At the PBE+D3(BJ) level, a sheet of MnBiSbTe4 (R3m) (2 layers) shows a cleaving energy of 0.46 J m-2.

According to PBE+D3(BJ), a 2D slab of BiSbSe₂I₂ (Pmc2₁, orthorhombic) (2 layers) has a cleaving energy of 0.62 J m-2.